| formula | symmetry | theory | R at λ = 450 nm [%] | R at λ = 550 nm [%] | R at λ = 633 nm [%] | R at λ = 650 nm [%] |
|---|---|---|---|---|---|---|
| Zr₂BiP | P6₃/mmc | r²SCAN | 45 | 48 | 48 | 48 |
| Y₃GaN₂ | P6₃/mmc | r²SCAN | 31 | 39 | 50 | 52 |
| Ba₂Cu₂Zn₁₅ | R-3m | r²SCAN | 70 | 71 | 68 | 68 |
| La2MoC2 | Pnma | r²SCAN | 40 | 41 | 46 | 47 |
| ScAgSn | F-43m | r²SCAN | 51 | 50 | 50 | 50 |
| Sc₃Al | P6₃/mmc | r²SCAN | 45 | 49 | 56 | 56 |
| Hf4ZnC2Bi | P-6m2 | r²SCAN | 40 | 54 | 59 | 61 |
| CaAuZn2Al | Imm2 | r²SCAN | 55 | 74 | 74 | 73 |